DFT-r2SCAN run on TaZn3 (space group Pm-3m) finished: unit cell volume = 58.87 Å³, number of atoms in the cell = 4
DFT-r2SCAN run on TaSe2S (space group P2_1/m, No. 11) finished: unit cell volume (8 atoms) = 167.4 Å³
DFT-r2SCAN run on zircon ScVO4 finished: unit cell volume = 283.4 Å³, number of formula units Z = 4, volume per atom = 11.81 Å³
r²SCAN+rVV10 run on NiAs-type PtSb (space group P6_3/mmc, No. 194) finished: unit cell volume (Z = 2) = 82.56 Å³
r²SCAN+rVV10 run on Ta2OCl8 (space group C2/m, No. 12) finished: unit cell volume = 657.8 Å³, number of atoms in the cell = 22
DFT-PBEsol run on MoSiC2 (space group P3m1, No. 156) finished: unit cell volume (Z = 3) = 137.0 Å³, volume per atom = 11.41 Å³
DFT-r2SCAN run on Co3RhSi2 (space group Pmn21) finished: unit cell volume (Z = 2) = 138.7 Å³
DFT-r2SCAN run on CsFeRuAs2 (space group Pmma) finished: unit cell volume = 486.2 Å³, number of atoms in the cell = 20, volume per atom = 24.31 Å³
DFT-PBE run on Hg3PbBi4 (space group Im-3m, No. 229) finished: unit cell volume = 468.0 Å³, number of atoms in the cell = 16, volume per atom = 29.25 Å³
PET-OMAD-S+D3(BJ) (machine-learned potential) run on InGaSbAs (space group P3m1, No. 156) finished: unit cell volume = 329.6 Å³, number of formula units Z = 3
DFT (LDA) run on V5P2N (space group Pbam, No. 55) finished: unit cell volume = 175.7 Å³, number of formula units Z = 2
PET-OMat-S (machine-learned potential) run on Pd9Ni2Au (space group P4/mmm, No. 123) finished: unit cell volume = 178.3 Å³, number of atoms in the cell = 12, volume per atom = 14.86 Å³
DFT-HSE06 run on SrAuZn3 (space group Fmm2) finished: unit cell volume = 428.8 Å³, number of atoms in the cell = 20, volume per atom = 21.44 Å³
DFT-r2SCAN run on MnSi2 (space group I4/mmm, No. 139) finished: unit cell volume (Z = 2) = 69.89 Å³, volume per atom = 11.65 Å³
PET-OMat-S (machine-learned potential) run on In3Ga3N4Sb2 (space group P3m1, No. 156) finished: unit cell volume (12 atoms) = 225.0 Å³, volume per atom = 18.75 Å³
PET-OMAD-S (machine-learned potential) run on SrZrN2 (space group R-3m, No. 166) finished: unit cell volume (hexagonal axes, Z = 3) = 170.5 Å³
r²SCAN+rVV10 run on Sr4NpN4 (space group C2/m, No. 12) finished: unit cell volume = 400.3 Å³, number of formula units Z = 2, volume per atom = 22.24 Å³
r²SCAN+D3(BJ) run on ThOHI (space group R-3m) finished: unit cell volume (hexagonal axes) = 476.3 Å³, number of formula units Z = 6
DFT-r2SCAN run on MoMnAs2 (space group Pmn2_1, No. 31) finished: unit cell volume (8 atoms) = 128.9 Å³
r²SCANh run on Si2SeS3 (space group P21) finished: unit cell volume = 306.7 Å³, number of formula units Z = 2
DFT-HSE06 run on Ga4AlInN4SbP (space group Cm, No. 8) finished: unit cell volume (24 atoms) = 363.4 Å³
DFT-r2SCAN run on CaHOF (space group R3m) finished: unit cell volume (hexagonal axes) = 164.2 Å³, number of formula units Z = 3, volume per atom = 13.69 Å³
r²SCAN+rVV10 run on LiRuIn2 (space group Fm-3m, No. 225) finished: unit cell volume = 266.9 Å³, number of formula units Z = 4
PET-OMat-S (machine-learned potential) run on Cs3BiSbCl9 (space group P3m1, No. 156) finished: unit cell volume = 513.8 Å³, number of atoms in the cell = 14